| Formula | Symmetry | System | Theory | Result |
|---|---|---|---|---|
| BeSO4 | #82 | at 300 K | r2SCAN | force from third-order IFCs as % of that from second-order IFCs at classical thermal displacements 12; percent 4-phonon contribution to τ⁻¹ of heat-carrying phonons 25; percentage of lattice thermal conductivity from wave-like tunnelling 1 |
| Mg2ZnTeO6 | #146 | at 300 K | r2SCAN | force from third-order IFCs as % of that from second-order IFCs at classical thermal displacements 14; percent 4-phonon contribution to τ⁻¹ of heat-carrying phonons 11; percentage of lattice thermal conductivity from wave-like tunnelling 3 |
| CaFeTi(PO4)3 | #161 | at 300 K | r²SCAN+U | force from third-order IFCs as % of that from second-order IFCs at classical thermal displacements 13 |
| SrFe3O(PO4)3 | #11 | at 600 K | r²SCAN+U | force from third-order IFCs as % of that from second-order IFCs at classical thermal displacements 19; percent 4-phonon contribution to τ⁻¹ of heat-carrying phonons 27; percentage of lattice thermal conductivity from wave-like tunnelling 48 |
| SrHfTe3 | #12 | at 300 K | r²SCAN+rVV10 | force from third-order IFCs as % of that from second-order IFCs at classical thermal displacements 20; percent 4-phonon contribution to τ⁻¹ of heat-carrying phonons 6; percentage of lattice thermal conductivity from wave-like tunnelling 8 |
| Ba2Zn2P3 | C2/m | at 300 K | r²SCAN+rVV10 | force from third-order IFCs as % of that from second-order IFCs at classical thermal displacements 21; percent 4-phonon contribution to τ⁻¹ of heat-carrying phonons 21; percentage of lattice thermal conductivity from wave-like tunnelling 13 |
| Ti | #191 | at 600 K | r2SCAN | force from third-order IFCs as % of that from second-order IFCs at classical thermal displacements 18; percent 4-phonon contribution to τ⁻¹ of heat-carrying phonons 24; percentage of lattice thermal conductivity from wave-like tunnelling 2 |
| SrYCuS3 | P21/m | at 300 K | r2SCAN | force from third-order IFCs as % of that from second-order IFCs at classical thermal displacements 20; percent 4-phonon contribution to τ⁻¹ of heat-carrying phonons 10; percentage of lattice thermal conductivity from wave-like tunnelling 8 |
| Ca6Ni5O15 | #4 | at 600 K | r²SCAN+U | force from third-order IFCs as % of that from second-order IFCs at classical thermal displacements 22; percent 4-phonon contribution to τ⁻¹ of heat-carrying phonons 11; percentage of lattice thermal conductivity from wave-like tunnelling 44 |
| CoPS | Pbca | at 600 K | r2SCAN | force from third-order IFCs as % of that from second-order IFCs at classical thermal displacements 16; percent 4-phonon contribution to τ⁻¹ of heat-carrying phonons 7; percentage of lattice thermal conductivity from wave-like tunnelling 2 |
| ordered Ge0.5Si0.5 | #187 | at 300 K | r2SCAN | force from third-order IFCs as % of that from second-order IFCs at classical thermal displacements 14; percent 4-phonon contribution to τ⁻¹ of heat-carrying phonons 8; percentage of lattice thermal conductivity from wave-like tunnelling 0.00 |
| Ca3B2N4 | #58 | at 300 K | r2SCAN | force from third-order IFCs as % of that from second-order IFCs at classical thermal displacements 16; percent 4-phonon contribution to τ⁻¹ of heat-carrying phonons 11; percentage of lattice thermal conductivity from wave-like tunnelling 39 |